Computed values

formula & space group & functional & remark & E$_{form}$ [eV atom⁻¹] \\
\hline
LaSbAs$_{2}$ & Cm & r²SCAN+rVV10 & - & -0.92 \\
CaMgIr & P-62m & DFT (r2SCAN) & - & -0.35 \\
Pt$_{2}$CuGa & Pmmm & MACE-MPA-0 (machine-learned potential) & - & -0.45 \\
Y$_{3}$Ir$_{8}$In & R3m & DFT (r2SCAN) & - & -0.66 \\
thio-LISICON Li$_{4}$GeS$_{4}$ & - & DFT (LDA) & - & -1.12 \\
RhPt$_{3}$B$_{4}$ & C222 & r²SCAN+SOC & doubtful: it includes the strain energy of another functional's geometry & -0.16 \\
Pb$_{2}$AcAgS$_{4}$ & Cmcm & r²SCAN+rVV10 & - & -1.12 \\
Cu$_{6}$CrO$_{8}$ & Pm-3 & r²SCAN+U & - & -0.91 \\
Fe$_{20}$TiO$_{32}$ & R32 & r²SCAN+U & - & -1.75 \\
Cu2HPSe4 & P1 & MS-PBEl & doubtful: it includes the strain energy of another functional's geometry & -0.02 \\
YAgO$_{2}$ & P2/m & MACE-MPA-0 (machine-learned potential) & - & -2.29 \\
KLiZnTe$_{2}$ & P3m1 & LAK & - & -0.96 \\